Simulation summary

At the r2SCAN+rVV10 level, orthorhombic Ca3PbTe4 [Cmmm, #65] shows an E_hull of 16 meV per atom, an atomization energy per atom of 4.02 eV atom⁻¹, a crystal density of 5.32 g cm⁻³ and a ΔHf (incl. SOC) of -1.518 eV atom⁻¹.

At the r²SCAN level, trigonal SrMg2P2 [P-3m1, #164] shows an E_hull of 0.0 meV per atom, an atomization energy per atom of 3.55 eV atom⁻¹ and a crystal density of 2.83 g cm⁻³.

At the r2SCAN+rVV10 level, tetragonal Tl2CuPSe4 [I-4, #82] shows an E_hull of 42 meV per atom, an atomization energy per atom of 3.20 eV atom⁻¹, a crystal density of 6.53 g cm⁻³ and a ΔHf (incl. SOC) of -0.260 eV atom⁻¹.

According to r²SCAN, monoclinic Cs3Ca2PuO6 [C2/m, #12] has an E_hull of 29 meV per atom, an atomization energy per atom of 4.74 eV atom⁻¹, a crystal density of 6.09 g cm⁻³ and a ΔHf (incl. SOC) of -2.565 eV atom⁻¹.